1. FeCoNi2 (P4/mmm, No. 123): HSE06 frequency of the lowest Γ-point optical mode (negative values denote imaginary frequencies) 198.2 1/cm